CsHgBiBr3Cl3 (space group P1)
functional: AM05
cell volume V: 360.8 Å³
number of atoms in the cell: 9

Zr3Ni4Si4 (space group Immm)
functional: SG4
unit-cell volume (22 atoms): 307.2 Å³
volume per atom: 13.97 Å³

BiInSe2 (space group R-3m)
functional: r²SCAN+rVV10
cell volume V (hexagonal axes, Z = 3): 336.6 Å³

chalcopyrite CuInS2 (space group I-42d)
functional: DFT-PBEsol
cell volume: 332.6 Å³
number of atoms in the cell: 16